Simulation summary

[DFT-r2SCAN] La2Ti4O11 (space group C2/c): average atomic basin volume of lanthanum from Bader analysis = 18.1 Å^3, average atomic basin volume of titanium from Bader analysis = 7.1 Å^3, average atomic basin volume of oxygen from Bader analysis = 13.7 Å^3
[DFT-r2SCAN] Hf4C3O (space group Cmmm): net spin moment = 0.0 μB/atom
[r2SCAN+rVV10] CsH2Br3 (space group C2/c): K/G = 2.36, longitudinal sound velocity vL = 2.15 km s⁻¹, vt = 1.12 km s⁻¹, vm = 1.25 km s⁻¹, Debye temperature TD = 124 K, κL,min = 0.27 W m⁻¹ K⁻¹
[DFT-r2SCAN] La2Pt9Al16 (space group Immm): bare conduction-electron plasma energy Ep = 4.04 eV, lowest bare plasma energy over all polarisations = 2.22 eV, lowest volume plasmon energy Ep = 16.46 eV, localised surface plasmon Q factor (−ε1/ε2) for 633 nm light = 0.05, αs (opaque sample) = 42 %, daylight transmittance of a 10 nm film = 30 %
[PET-MAD-S 1.6 (machine-learned potential)] ordered LiGaSe1.5Te0.5 (space group C2): lowest ω_opt(Γ) (< 0 if imaginary) = 63.23 cm^-1
[DFT-r2SCAN] Mo4AgGeC2 (space group P-6m2): elastic tensor component C33 = 289.8 GPa, elastic tensor component C44 = 69.88 GPa, polycrystalline Poisson's ratio ν (Hill average) = 0.327, longitudinal wave speed cL in a polycrystal = 5.858 km s⁻¹, transverse acoustic velocity vT in polycrystalline form = 2.971 km s⁻¹, θD from elastic constants = 414.6 K
[r2SCAN+D3(BJ)] ordered Na0.5Li0.5CaAs0.5P0.5 (space group Pmm2), superlattice with 1/1 periodicity: relative permittivity εr (electronic contribution, averaged over directions) = 5.640, orientationally averaged refractive index in the long-wavelength limit = 2.375
[DFT-r2SCAN] Na4IrSbO6 (space group C2): Sb-site Vzz = 5.62 ×10²¹ V/m², quadrupole asymmetry parameter for antimony = 0.29, Sb NQCC (absolute value) = 73.8 MHz, highest NQR transition frequency for Sb = 21.8 MHz
[DFT-PBEsol] IrRh3 (space group P-6m2): formation enthalpy = 0.0 eV atom⁻¹
[r2SCAN+rVV10] ordered BaRhSn0.5Si0.5 (space group P4mm): formation enthalpy = -0.7 eV atom⁻¹
[DFT-r2SCAN] Sc2CoNiGa (space group Imm2): Ga-site Vzz = 10.7 ×10²¹ V/m², quadrupole asymmetry parameter for gallium = 0.62, Ga NQCC (absolute value) = 44.1 MHz, highest NQR transition frequency for Ga = 23.4 MHz
[HISS] Ga7As4Sb3 (space group R3m), under 4 GPa: calculated bandgap energy = 0.8 eV
[DFT-r2SCAN] CaEuPd4Tl2 (space group P-6m2): interband ε2 at 3 eV = 7.2, interband ε2 at 5 eV = 4.9
[r2SCAN and PBEsol+U] barium monoferrite (BaFe2S4) (space group I4/m) (remark: has imaginary modes): optical permittivity ε_opt = 8.38, RI = 2.90, optical birefringence = 0.627, below-gap reflectance = 0.237, electronic dipole polarizability = 27.3 Å³ per formula unit, maximum polar LO phonon wavenumber = 398 cm^-1
[r2SCAN+rVV10] LaYSbTe (space group R3m): lanthanum 5d occupation number per atom = 2.1, lanthanum 4f occupation number per atom = 0.2, occupied La 4f band center relative to the Fermi level = -2.07 eV, yttrium 4d occupation number per atom = 2.0, antimony 5s occupation number per atom = 1.5, occupied Sb 5s band center relative to the Fermi level = -9.63 eV
[DFT-r2SCAN] Mg2VN3 (space group Cmc21): Mg-site Vzz = 0.85 ×10²¹ V/m², quadrupole asymmetry parameter for magnesium = 0.63, Mg NQCC (absolute value) = 4.08 MHz, highest NQR transition frequency for Mg = 1.15 MHz, V-site Vzz = -4.09 ×10²¹ V/m², quadrupole asymmetry parameter for vanadium = 0.65